Simulation summary

Within r2SCAN+rVV10, monoclinic Co2(SO4)(OH)4·H2O (C2/c, #15) is found to have a unit cell volume of 666.7 Å³ and a number of formula units Z of 4.
Within HSE06, ε-tellurium(IV) iodide is found to have a cell volume (Z = 16) of 4050 Å³.
rhombohedral InN7Sc6 (R-3m, #166) was studied in PBE, where its conventional cell volume (hexagonal axes, 42 atoms) equals 493.4 Å³.
monoclinic F6Pb2Sn (P2/c, #13) was studied in r2SCAN, where its unit cell volume (Z = 4) equals 610.6 Å³.
Within r2SCAN+rVV10, orthorhombic VO2F (vanadium dioxide fluoride) (Cmcm, #63) is found to have a unit cell volume of 185.4 Å³ and a number of formula units Z of 4.
hexagonal GeIrMg (P-62m, #189) was studied in PBEsol, where its volume of the conventional unit cell equals 142.2 Å³ and its number of atoms in the cell equals 9.
orthorhombic CNNb2 (Pmm2, #25) was studied in PBE, where its conventional cell volume (Z = 1) equals 44.99 Å³ and its volume per atom equals 11.25 Å³.
triclinic Cd4CsO2Rb3Se4 (P1, #1) was studied in SevenNet-l3i5 (machine-learned potential), where its unit cell volume equals 412.1 Å³ and its number of formula units Z equals 1.
Within PET-OMat-S (machine-learned potential), trigonal HgMgTe4Zn2 (P3m1, #156) is found to have a cell volume of 260.6 Å³ and a number of formula units Z of 1.
tetragonal BeCl4Cu2 (I-42m, #121) was studied in M06-SX, where its unit-cell volume (14 atoms) equals 280.2 Å³.
tetragonal Cu2GaInS4 (I-4, #82) was studied in r2SCAN, where its unit cell volume equals 317.9 Å³, its number of formula units Z equals 2 and its volume per atom equals 19.87 Å³.
Within SevenNet-0 (machine-learned potential), hexagonal CaCu3Mg3 (P6_3/m, #176) is found to have a unit cell volume (14 atoms) of 272.2 Å³.
tetragonal AgAl2CuSe4 (I-42m, #121) was studied in vdW-DF-cx, where its conventional cell volume equals 372.1 Å³, its number of atoms in the cell equals 16 and its volume per atom equals 23.26 Å³.
Within r2SCAN+U+rVV10, Tl3MoCl5 (Cmcm) is found to have a conventional cell volume of 1007 Å³ and a number of formula units Z of 4.
Within LDA, Ga2TeSe (R3m) is found to have a unit cell volume (hexagonal axes) of 317.9 Å³ and a number of atoms in the cell of 12.
Within r2SCAN, orthorhombic Cu2MgSe4Si (Pmn2_1, #31) is found to have a unit cell volume of 351.5 Å³, a number of formula units Z of 2 and a volume per atom of 21.97 Å³.
Within PBE, orthorhombic GeHf3O8 (Cmmm, #65) is found to have a cell volume (24 atoms) of 255.9 Å³.
Within MACE-MPA-0 (machine-learned potential), Sc4As3Se (Cmmm) is found to have a conventional cell volume (Z = 2) of 329.5 Å³.
orthorhombic Cu2HgSSe3Sn (Amm2, #38) was studied in PBEsol, where its unit cell volume equals 751.7 Å³, its number of formula units Z equals 4 and its volume per atom equals 23.49 Å³.
Within r2SCAN, rhombohedral AgPo2Y (R-3m, #166) is found to have a conventional cell volume (hexagonal axes) of 378.2 Å³ and a number of atoms in the cell of 12.
Within LDA, trigonal Al3AuCo (P3m1, #156) is found to have a unit cell volume of 73.59 Å³ and a number of atoms in the cell of 5.
trigonal Ga2In4PSb5 (P3m1, #156) was studied in PBEsol, where its volume of the conventional unit cell equals 371.5 Å³ and its number of atoms in the cell equals 12.
Within PBEsol, rhombohedral CdGaSbTe (R3m, #160) is found to have a conventional cell volume (hexagonal axes) of 374.9 Å³, a number of atoms in the cell of 12 and a volume per atom of 31.24 Å³.
orthorhombic AlCuIn (Fmmm, #69) was studied in PET-MAD-S 1.6 (machine-learned potential), where its conventional cell volume (24 atoms) equals 405.9 Å³ and its volume per atom equals 16.91 Å³.
Within PET-OMat-S (machine-learned potential), trigonal As2CaLuNi2 (P-3m1, #164) is found to have a cell volume (6 atoms) of 111.2 Å³.
Within LDA, CoNbSn half-Heusler is found to have a cell volume V (12 atoms) of 199.7 Å³.
InGa3P4 (R3m) was studied in optB86b-vdW, where its volume of the unit cell (hexagonal axes) equals 523.0 Å³, its number of atoms in the cell equals 24 and its volume per atom equals 21.79 Å³.
tetragonal CoNiPt2 (P4/mmm, #123) was studied in PBEsol, where its cell volume (Z = 1) equals 51.66 Å³ and its volume per atom equals 12.91 Å³.
Within PBEsol, Rb2Au2SeS (Amm2) is found to have a unit cell volume (12 atoms) of 368.1 Å³.
SrSn2Te3 (Immm) was studied in HSE06, where its unit cell volume equals 410.6 Å³ and its number of atoms in the cell equals 12.
Within SevenNet-0 (machine-learned potential), cubic perovskite RbZnF3 (Pm-3m) is found to have a cell volume V (Z = 1) of 73.51 Å³.
Within r2SCAN, CsRb2CaF5 (Immm) is found to have a unit cell volume (Z = 2) of 381.4 Å³ and a volume per atom of 21.19 Å³.